DFT results

The complex formed by a Mg substitutional on Hf and a Sc substitutional on Hf in monoclinic HfO2 in P21/c, no. 14 was studied in HSE06 (remark: the host may rearrange around Mg_Hf–Sc_Hf(+2); the host may rearrange around Mg_Hf(+2); the host may rearrange around Sc_Hf(+1)), where its E_bind (energy released on pairing) for Fermi level at the host's own trapped hole's level equals 0.63 eV.

C on Si's site next to Si on C's site in 4H-SiC in P63mc was studied in HSE06, where its E_bind (energy released on pairing) for Fermi energy at the valence band edge equals 2.37 eV, its E_bind (energy released on pairing) for Fermi energy at mid-gap equals 2.30 eV, its E_bind (energy released on pairing) for Fermi energy at the conduction band edge equals 2.30 eV and its E_bind (energy released on pairing) for neutral pair from neutral constituents equals 2.30 eV.

Within r²SCAN, the complex formed by H at an interstitial site and interstitial O in monoclinic ZrO2 is found to have an E_bind (energy released on pairing) for H_i^{+} + O_i^{0} ⇌ (H_i-O_i)^{+} of 0.18 eV, an E_bind (energy released on pairing) for H_i^{+} + O_i^{2-} ⇌ (H_i-O_i)^{-} of 0.94 eV and an E_bind (energy released on pairing) for H_i^{-} + O_i^{2-} ⇌ (H_i-O_i)^{3-} of -0.20 eV.